First-principles data

1. Ru5FeZr6 (space group Immm): DFT-r2SCAN E above hull 25 meV per atom, cohesion energy 6.46 eV atom⁻¹, D(E_F) 0.31 per eV per atom, unrenormalised electronic heat capacity coefficient 8.8 mJ/(mol K²), theoretical density 8.94 g/cm3
2. CoMg15 (space group P-6m2): DFT-r2SCAN E above hull 64 meV per atom, cohesion energy 1.83 eV atom⁻¹, D(E_F) 0.35 per eV per atom, unrenormalised electronic heat capacity coefficient 13.1 mJ/(mol K²), theoretical density 2.04 g/cm3
3. CaB2C2 (space group P4/mbm): DFT-r2SCAN E above hull 22 meV per atom, cohesion energy 6.35 eV atom⁻¹, D(E_F) 0.11 per eV per atom, unrenormalised electronic heat capacity coefficient 1.30 mJ/(mol K²), theoretical density 2.67 g/cm3
4. Al3AuNb12 (space group Pmmm): DFT-r2SCAN E above hull 23 meV per atom, cohesion energy 5.92 eV atom⁻¹, D(E_F) 1.37 per eV per atom, unrenormalised electronic heat capacity coefficient 51.7 mJ/(mol K²), theoretical density 8.26 g/cm3, formation energy per atom including spin-orbit coupling -0.221 eV atom⁻¹
5. Au2Ba5O2 (space group C2/m): r2SCAN+rVV10 E above hull 83 meV per atom, cohesion energy 4.24 eV atom⁻¹, D(E_F) 0.48 per eV per atom, unrenormalised electronic heat capacity coefficient 10.17 mJ/(mol K²), theoretical density 6.65 g/cm3, formation energy per atom including spin-orbit coupling -1.524 eV atom⁻¹
6. Y3Ag2Sn (space group Cmmm): DFT-r2SCAN E above hull 91 meV per atom, cohesion energy 4.03 eV atom⁻¹, D(E_F) 0.79 per eV per atom, unrenormalised electronic heat capacity coefficient 11.10 mJ/(mol K²), theoretical density 6.68 g/cm3, formation energy per atom including spin-orbit coupling -0.473 eV atom⁻¹
7. W3VSe8 (space group P-6m2): r2SCAN+rVV10 E above hull 6 meV per atom, cohesion energy 4.98 eV atom⁻¹, D(E_F) 0.05 per eV per atom, unrenormalised electronic heat capacity coefficient 1.4 mJ/(mol K²), theoretical density 8.22 g/cm3, formation energy per atom including spin-orbit coupling -0.650 eV atom⁻¹
8. Sn4Pt3NiCa2 (space group P-4m2): DFT-r2SCAN E above hull 79 meV per atom, cohesion energy 4.58 eV atom⁻¹, D(E_F) 0.44 per eV per atom, unrenormalised electronic heat capacity coefficient 10.4 mJ/(mol K²), theoretical density 9.13 g/cm3, formation energy per atom including spin-orbit coupling -0.674 eV atom⁻¹